Calculated properties

Ni5(SeO3)4Br2 in P-1 was studied in r²SCAN+U, where its unit cell volume equals 338.3 Å³ and its number of atoms in the cell equals 23.
Within r²SCAN+rVV10, KLi₄Br₅ (potassium lithium bromide) in Cc, no. 9 is found to have a volume of the conventional unit cell of 1107 Å³, a number of formula units Z of 4 and a volume per atom of 27.67 Å³.
Within r2SCAN, Mg₄TeSe₃ in Pm3̄m, no. 221 is found to have a cell volume V of 176.3 Å³, a number of atoms in the cell of 8 and a volume per atom of 22.04 Å³.
Within PBE, HfGeSiS₆ in P2, no. 3 is found to have a unit cell volume of 293.8 Å³ and a number of atoms in the cell of 9.
Within PBEsol, Li₂TlSbBr₆ in R3̄, no. 148 is found to have a unit cell volume (hexagonal axes) of 949.9 Å³, a number of formula units Z of 3 and a volume per atom of 31.66 Å³.
Within rev-vdW-DF2, GaSbTe in Pnma, no. 62 is found to have a cell volume V (Z = 4) of 363.1 Å³.
Within r²SCAN+rVV10, Ba₂Ni₃Sb₄ (barium nickel antimonide) in Ibam, no. 72 is found to have a volume of the conventional unit cell of 887.8 Å³ and a number of atoms in the cell of 36.
Within r²SCAN+D3(BJ), AlIn₃Se₄ (aluminum indium selenide) in P1, no. 1 is found to have a cell volume V of 211.9 Å³, a number of formula units Z of 1 and a volume per atom of 26.49 Å³.
Within r2SCAN, HfFeC in P-62m is found to have a conventional cell volume (9 atoms) of 100.4 Å³.
Ti₂Rh₂Co₂ZnAl in P4̄m2, no. 115 was studied in PBEsol, where its unit cell volume (Z = 1) equals 102.6 Å³ and its volume per atom equals 12.82 Å³.
Within PET-OMAD-S (machine-learned potential), niggliite (PtSn) is found to have a cell volume (Z = 2) of 79.98 Å³ and a volume per atom of 20.00 Å³.
BiSbSe₃ in P2₁/m, no. 11 was studied in LDA, where its volume of the conventional unit cell (Z = 2) equals 285.4 Å³ and its volume per atom equals 28.54 Å³.
Within r2SCAN, BaTaO₂ (barium tantalum oxide) in C2/m, no. 12 is found to have a unit-cell volume of 117.8 Å³, a number of formula units Z of 2 and a volume per atom of 14.72 Å³.
Within HSE06, CsVCl6 in F-43m (remark: doubtful: two programs disagree under PBEsol) is found to have a volume of the conventional unit cell of 1129 Å³ and a number of atoms in the cell of 32.
RbLiZnS₂ (rubidium lithium zinc sulfide) in F222, no. 22 was studied in PET-MAD-S 1.6 (machine-learned potential), where its cell volume V equals 433.9 Å³ and its number of atoms in the cell equals 20.
MgFeNi₂B₂ (magnesium iron nickel boride) in P6₂, no. 171 was studied in r2SCAN, where its unit cell volume (18 atoms) equals 180.7 Å³.
Mo3Co2Si3 in P63/mcm was studied in r2SCAN, where its cell volume V equals 203.8 Å³, its number of atoms in the cell equals 16 and its volume per atom equals 12.74 Å³.
Sc₂YN₃ (scandium yttrium nitride) in C2/m, no. 12 was studied in PBE, where its unit-cell volume (24 atoms) equals 302.5 Å³.
Within r2SCAN, Ba2Zr6N9 in P-1 is found to have a cell volume V of 515.1 Å³ and a number of atoms in the cell of 34.
Within PET-OMat-S (machine-learned potential), NbMoN2 in P3m1 is found to have a volume of the conventional unit cell of 50.88 Å³, a number of formula units Z of 1 and a volume per atom of 12.72 Å³.
Al₄CN₂Se in I4̄2m, no. 121 was studied in r2SCAN, where its volume of the conventional unit cell (16 atoms) equals 209.9 Å³.
ScAuPb5 in P4/mmm was studied in N12, where its conventional cell volume (Z = 1) equals 195.5 Å³.
TiSnS₃Se in P3m1, no. 156 was studied in PBE+D3(BJ), where its volume of the unit cell (6 atoms) equals 126.7 Å³ and its volume per atom equals 21.11 Å³.
Sr₂TaNbN₂O₄ in P4cc, no. 103 was studied in PBEsol, where its unit cell volume equals 260.6 Å³ and its number of formula units Z equals 2.
Within PBEsol, WTiO₄ (tungsten titanium oxide) in Cmmm, no. 65 is found to have a conventional cell volume of 129.2 Å³ and a number of formula units Z of 2.
D022 TaPd₃ was studied in HSE06, where its volume of the unit cell equals 120.8 Å³ and its number of atoms in the cell equals 8.
In2MoN4 in Fd-3m was studied in r²SCAN+rVV10, where its volume of the conventional unit cell equals 711.8 Å³, its number of atoms in the cell equals 56 and its volume per atom equals 12.71 Å³.
Bi₃SbTe₆ in R3m, no. 160 was studied in r²SCAN+rVV10, where its cell volume V (hexagonal axes) equals 1035 Å³, its number of atoms in the cell equals 30 and its volume per atom equals 34.50 Å³.
Within r²SCAN+D4, Ce₂O₃ (cerium oxide) in P3̄m1, no. 164 is found to have a cell volume V (Z = 1) of 78.15 Å³.
BiScO₃ (bismuth scandium oxide) in Pnma, no. 62 was studied in r2SCAN, where its cell volume V (Z = 4) equals 261.6 Å³.
TaZrW₂ intermetallic in P2/m, no. 10 was studied in PBEsol, where its conventional cell volume equals 68.87 Å³ and its number of formula units Z equals 1.
TaMo₄Se₁₀ (tantalum molybdenum selenide) in P1, no. 1 was studied in rev-vdW-DF2, where its unit cell volume (Z = 1) equals 309.1 Å³.